Calculations on CuInPI (space group R3m) with MACE-MPA-0 (machine-learned potential) yield a unit-cell volume (hexagonal axes) of 331.1 Å³ and a number of formula units Z of 3.
With PET-OMAD-S+D3(BJ) (machine-learned potential), we obtain for Mo$_3$WS$_8$ (space group P$\bar{6}$m2) a unit cell volume of 196.1 Å³ and a number of formula units Z of 1.
With HSE12, we obtain for Al$_3$PtRhRu (space group Amm2) a volume of the conventional unit cell (Z = 2) of 159.8 Å³.
With mBEEF, we obtain for AgNbHf (space group P4/nmm) a unit cell volume (6 atoms) of 110.5 Å³.
Calculations on Ga$_5$InP$_3$Sb$_3$ (space group Cm) with PET-OMat-S (machine-learned potential) yield a cell volume V of 627.3 Å³, a number of formula units Z of 2 and a volume per atom of 26.14 Å³.
With HSE, we obtain for Pb5CdS6 (space group P-3m1) a unit cell volume (12 atoms) of 305.2 Å³.
Calculations on Ce8C4O3 (space group C2/m) with r²SCAN yield a volume of the conventional unit cell (Z = 2) of 539.4 Å³ and a volume per atom of 17.98 Å³.
With r2SCAN+rVV10, we obtain for ScYRb$_2$Te$_4$ (space group P2/m) a volume of the conventional unit cell of 281.9 Å³ and a number of atoms in the cell of 8.
With r²SCAN, we obtain for AgLaSeTe (space group R$\bar{3}$m) a volume of the unit cell (hexagonal axes, Z = 6) of 714.1 Å³.
Calculations on TiLi$_2$MgS$_4$ (space group I$\bar{4}$2m) with GGA-PBEsol yield a unit cell volume of 334.9 Å³, a number of formula units Z of 2 and a volume per atom of 20.93 Å³.
Calculations on InRb$_3$I$_4$ (space group Cmmm) with PET-OMat-S (machine-learned potential) yield a cell volume V (16 atoms) of 805.1 Å³.
Calculations on CdNa$_2$Cl$_4$ (space group C2/m) with r²SCAN yield a volume of the unit cell (Z = 2) of 330.0 Å³.
Calculations on InGaN2 (space group I-42d) with GGA-PBE yield a unit cell volume of 220.3 Å³, a number of atoms in the cell of 16 and a volume per atom of 13.77 Å³.
Calculations on tellurium trioxide (space group P6$_3$/mmc) with r²SCAN yield a unit cell volume (Z = 14) of 823.8 Å³ and a volume per atom of 14.71 Å³.
Calculations on LaCsSb$_2$O$_7$ (space group P4/mmm) with r²SCAN yield a unit cell volume of 174.1 Å³ and a number of atoms in the cell of 11.
Calculations on NbHfSi$_2$ (space group R$\bar{3}$m) with GGA-PBEsol yield a unit-cell volume (hexagonal axes, 12 atoms) of 210.0 Å³.
Calculations on Ga$_2$Pd$_2$Ba$_3$ (space group Immm) with r²SCAN yield a cell volume V (Z = 2) of 420.4 Å³.
Calculations on AuV (space group Pmma) with optPBE-vdW yield a cell volume of 62.39 Å³ and a number of formula units Z of 2.
Calculations on Al$_2$Ni$_2$PtCo (space group P4mm) with r²SCAN yield a unit-cell volume of 73.10 Å³ and a number of atoms in the cell of 6.
With r²SCAN, we obtain for PtY$_2$Ge$_2$ (space group C2/m) a unit cell volume of 417.8 Å³ and a number of atoms in the cell of 20.
Calculations on marcasite-type nickel diantimonide with PET-OMat-S (machine-learned potential) yield a volume of the conventional unit cell of 128.9 Å³ and a number of atoms in the cell of 6.
With r2SCAN+rVV10, we obtain for Ti3Ru2OsP3 (space group Pnma) a volume of the unit cell of 491.8 Å³ and a number of atoms in the cell of 36.
With GGA-PBEsol, we obtain for NbHf$_2$TaC$_4$ (space group Pmmm) a unit cell volume (8 atoms) of 98.33 Å³.
With r²SCAN, we obtain for Mn6AlB2 (space group I4/mcm) a unit cell volume of 396.4 Å³ and a number of atoms in the cell of 36.
With r²SCAN, we obtain for SnTlLiF$_4$ (space group P2$_1$/m) a volume of the conventional unit cell (14 atoms) of 237.9 Å³.
Calculations on Ag$_3$AuLa$_2$ (space group Pmm2) with PET-OMat-S (machine-learned potential) yield a conventional cell volume (6 atoms) of 149.6 Å³.
With r2SCAN+rVV10, we obtain for HfTi3O8 (space group P-1) a unit-cell volume (24 atoms) of 242.2 Å³.
With r²SCAN, we obtain for Cs$_3$BAs$_2$ (space group C2/c) a volume of the unit cell of 956.9 Å³ and a number of atoms in the cell of 24.
Calculations on alpha-VSr$_2$O$_4$ with TM yield a unit cell volume of 184.7 Å³ and a number of atoms in the cell of 14.
With r2SCAN+rVV10, we obtain for Cr$_2$MnTeO$_8$ (space group Cmmm) (remark: not the ground state) a volume of the conventional unit cell of 241.8 Å³ and a number of atoms in the cell of 24.
Calculations on PtAu$_2$ (space group Immm) with MS1 yield a unit cell volume of 96.69 Å³ and a number of formula units Z of 2.
Calculations on B8 beryllium selenide with MACE-MPA-0 (machine-learned potential) yield a volume of the unit cell (Z = 2) of 58.81 Å³.